{"formula": "cubic Ag4Mg4Sb3As", "sg": "P-43m", "xc": "PBEsol", "cell volume V [Å³]": 262.8, "number of formula units Z": 1}
{"formula": "defect chalcopyrite ZnGa2Se4", "sg": "I-4", "xc": "PET-OMat-S (machine-learned potential)", "cell volume V [Å³]": 351.7, "number of atoms in the cell": 14}
{"formula": "NbAl", "sg": "Cmmm", "xc": "r2SCAN", "cell volume V [Å³]": 66.60, "number of atoms in the cell": 4, "volume per atom [Å³]": 16.65}
{"formula": "tetragonal AuAg4MgCa", "sg": "I-4m2", "xc": "PBEsol", "cell volume V (Z = 2) [Å³]": 267.0}
{"formula": "tetragonal W3Si2", "sg": "P4/mbm", "xc": "r2SCAN", "cell volume V (10 atoms) [Å³]": 142.8}
{"formula": "hexagonal WTa2N3", "sg": "P-6", "xc": "PBEsol", "cell volume V [Å³]": 66.21, "number of atoms in the cell": 6}
{"formula": "tetragonal PtMoO4", "sg": "I41md", "xc": "MACE-MPA-0 (machine-learned potential)", "cell volume V (Z = 4) [Å³]": 280.4, "volume per atom [Å³]": 11.68}
{"formula": "VCo3Pt12", "sg": "P4/mmm", "xc": "r2SCAN", "cell volume V (Z = 1) [Å³]": 233.0}